DFT results

At the r2SCAN+U level, the (110) surface of MnCrGeO6 [P42nm] (ending in 3 O over Mn2Cr2Ge2O6, from the bulk band edges) shows a surface electron affinity (EA) of 6.43 eV.
At the r2SCAN+U+rVV10 level, the Tl2MnF5·H2O (010) surface [Cmcm] (top layer 2 F, then 2 Tl, from the bulk band edges) shows a surface electron affinity (EA) of 4.18 eV.
At the HSE06 level, the ordered Mg0.5Cd0.5S (001) surface [P-4m2] (top layer a half-occupied layer of Cd, then S and Cd, from the bulk band edges) shows a surface electron affinity (EA) of 3.34 eV.
According to HSEsol+SOC, the orthorhombic TlO4Cl (001) surface [Pnma] (t_film = 3.7 Å) has a surface electron affinity (EA) of 2.88 eV.